First-principles data

| Formula | Symmetry | Functional | Spectral reflectance R(λ) at 450 nm [%] | Spectral reflectance R(λ) at 550 nm [%] | Spectral reflectance R(λ) at 633 nm [%] | Spectral reflectance R(λ) at 650 nm [%] |
|---|---|---|---|---|---|---|
| Ba3SrNi | Pm-3m, No. 221 | DFT-r2SCAN | 56 | 62 | 57 | 57 |